Simulation summary

Q: What does r2SCAN meta-GGA give for NaLi6SbO6 (R-3m)?
A: The nearest neighbours (Li–O) is 1.91 Å, the nearest neighbours (Sb–O) is 2.01 Å and the nearest neighbours (Na–Li) is 2.93 Å.

Task: estimate the r2SCAN meta-GGA result for orthorhombic ClF6Np2 (#71).
Answer: nearest neighbours (Np–F) 2.29 Å and nearest neighbours (Np–Cl) 2.74 Å

Q: What does r2SCAN meta-GGA give for orthorhombic calcium rhodium germanide (Ca3Rh4Ge4) (#71)?
A: The nearest neighbours (Rh–Ge) is 2.39 Å, the nearest neighbours (Ca–Rh) is 3.14 Å and the nearest neighbours (Ca–Ge) is 3.18 Å.

Q: What does r2SCAN meta-GGA give for monoclinic Ba2Sr5Ca5 intermetallic (#12)?
A: The nearest neighbours (Sr–Ca) is 4.08 Å, the nearest neighbours (Sr–Sr) is 4.11 Å and the nearest neighbours (Ba–Ca) is 4.14 Å.

Task: estimate the r2SCAN meta-GGA result for triclinic O14Rb2Te2U3 (#2).
Answer: nearest neighbours (U–O) 1.81 Å, nearest neighbours (Te–O) 1.87 Å and nearest neighbours (Rb–O) 2.89 Å

Q: What does r2SCAN meta-GGA give for MgTiRuIr (F-43m)?
A: The nearest neighbours (Mg–Ir) is 2.66 Å and the nearest neighbours (Ti–Ru) is 2.66 Å.

Task: estimate the r2SCAN+rVV10 result for SnSbP (C2/m).
Answer: nearest neighbours (Sb–P) 2.56 Å and nearest neighbours (Sn–P) 2.60 Å

Task: estimate the r2SCAN meta-GGA result for monoclinic calcium gold germanide (CaAu3Ge2) (#12).
Answer: nearest neighbours (Au–Ge) 2.50 Å and nearest neighbours (Ca–Au) 3.08 Å

Task: estimate the r2SCAN+U+rVV10 result for orthorhombic Cl5ITi2 (#38).
Answer: nearest neighbours (Ti–Cl) 2.43 Å and nearest neighbours (Ti–I) 2.78 Å

Q: What does r2SCAN+rVV10 give for orthorhombic barium strontium manganese telluride (BaSrMnTe3) (#62)?
A: The nearest neighbours (Mn–Te) is 2.71 Å, the nearest neighbours (Sr–Te) is 3.28 Å and the nearest neighbours (Ba–Te) is 3.50 Å.

Task: estimate the r2SCAN+rVV10 result for BaBi5 (Immm).
Answer: nearest neighbours (Bi–Bi) 3.05 Å and nearest neighbours (Ba–Bi) 3.56 Å

Q: What does r2SCAN+rVV10 give for C17H14Cu2I2NP (P-1)?
A: The nearest neighbours (H–C) is 1.08 Å, the nearest neighbours (N–C) is 1.34 Å, the nearest neighbours (C–C) is 1.38 Å, the nearest neighbours (C–P) is 1.82 Å, the nearest neighbours (N–Cu) is 1.96 Å and the nearest neighbours (Cu–P) is 2.20 Å.

Task: estimate the r2SCAN meta-GGA result for trigonal BaO8S2Zn (#147).
Answer: nearest neighbours (S–O) 1.48 Å, nearest neighbours (Zn–O) 2.07 Å and nearest neighbours (Ba–O) 2.91 Å

Q: What does r2SCAN meta-GGA give for monoclinic Ni3PtCu intermetallic (#12)?
A: The nearest neighbours (Ni–Ni) is 2.32 Å and the nearest neighbours (Pt–Cu) is 2.51 Å.

Q: What does r2SCAN+rVV10 give for C12H10O12Pb3 (C2/c)?
A: The nearest neighbours (H–C) is 1.09 Å, the nearest neighbours (C–O) is 1.26 Å and the nearest neighbours (Pb–O) is 2.37 Å.

Task: estimate the r2SCAN+U result for monoclinic magnesium niobium vanadium oxide (MgNb2V2O8) (#5).
Answer: nearest neighbours (Nb–O) 1.86 Å, nearest neighbours (Mg–O) 1.98 Å and nearest neighbours (V–O) 2.05 Å

Q: What does r2SCAN+U give for NaVCl3 (C2/c)?
A: The nearest neighbours (V–Cl) is 2.47 Å and the nearest neighbours (Na–Cl) is 2.68 Å.

Task: estimate the r2SCAN meta-GGA result for rhombohedral sodium cobalt manganese sulfide (Na3CoMn3S8) (#166).
Answer: nearest neighbours (Co–S) 2.30 Å, nearest neighbours (Mn–S) 2.42 Å and nearest neighbours (Na–S) 2.82 Å

Task: estimate the r2SCAN+U+rVV10 result for monoclinic iron gallium chloride (FeGaCl5) (#15).
Answer: nearest neighbours (Ga–Cl) 2.19 Å and nearest neighbours (Fe–Cl) 2.38 Å

Task: estimate the r2SCAN meta-GGA result for hexagonal hafnium manganese germanide (Hf2Mn3Ge) (#194).
Answer: nearest neighbours (Mn–Mn) 2.53 Å, nearest neighbours (Mn–Ge) 2.57 Å and nearest neighbours (Hf–Mn) 2.90 Å

Q: What does r2SCAN meta-GGA give for hexagonal Mg3PtAl3Sn2 intermetallic (#189)?
A: The nearest neighbours (Pt–Al) is 2.60 Å, the nearest neighbours (Mg–Pt) is 2.67 Å and the nearest neighbours (Al–Sn) is 2.83 Å.

Q: What does r2SCAN+rVV10 give for triclinic C12H9Br2NO2S (#2)?
A: The nearest neighbours (H–N) is 1.02 Å, the nearest neighbours (C–H) is 1.08 Å, the nearest neighbours (C–C) is 1.38 Å, the nearest neighbours (O–S) is 1.44 Å and the nearest neighbours (C–Br) is 1.90 Å.

Q: What does r2SCAN meta-GGA give for tetragonal yttrium iridium sulfide (Y3IrS2) (#139)?
A: The nearest neighbours (Y–Ir) is 2.69 Å and the nearest neighbours (Y–S) is 2.82 Å.

Task: estimate the r2SCAN+rVV10 result for triclinic C18H36F6N4NiO6S4 (#2).
Answer: nearest neighbours (N–H) 1.03 Å, nearest neighbours (H–C) 1.09 Å, nearest neighbours (C–F) 1.34 Å, nearest neighbours (O–S) 1.45 Å, nearest neighbours (N–C) 1.48 Å and nearest neighbours (C–S) 1.81 Å

Task: estimate the r2SCAN+rVV10 result for La3AgSnSe7 (P63).
Answer: nearest neighbours (Sn–Se) 2.49 Å, nearest neighbours (Ag–Se) 2.56 Å and nearest neighbours (La–Se) 3.04 Å

Task: estimate the r2SCAN+rVV10 result for orthorhombic ISbZn (#63).
Answer: nearest neighbours (Zn–Sb) 2.62 Å and nearest neighbours (Zn–I) 2.66 Å

Task: estimate the r2SCAN meta-GGA result for orthorhombic Sc3CoGa intermetallic (#69).
Answer: nearest neighbours (Ga–Ga) 2.38 Å and nearest neighbours (Sc–Co) 2.65 Å

Q: What does r2SCAN+rVV10 give for hexagonal Nb3SbTe3 (#176)?
A: The nearest neighbours (Nb–Te) is 2.77 Å and the nearest neighbours (Nb–Sb) is 2.84 Å.

Q: What does r2SCAN meta-GGA give for Y3Co (Pnma)?
A: The nearest neighbours (Y–Co) is 2.66 Å.

Task: estimate the r2SCAN+rVV10 result for InSnSb (R3m).
Answer: nearest neighbours (Sn–Sb) 2.96 Å and nearest neighbours (In–Sb) 3.09 Å

Q: What does r2SCAN meta-GGA give for Ba2Sr6Pd (Fm-3m)?
A: The nearest neighbours (Sr–Pd) is 3.03 Å and the nearest neighbours (Ba–Sr) is 4.38 Å.

Q: What does r2SCAN meta-GGA give for orthorhombic Ag9Au4Zn11 intermetallic (#65)?
A: The nearest neighbours (Zn–Zn) is 2.58 Å, the nearest neighbours (Au–Zn) is 2.64 Å, the nearest neighbours (Ag–Zn) is 2.71 Å and the nearest neighbours (Ag–Au) is 2.78 Å.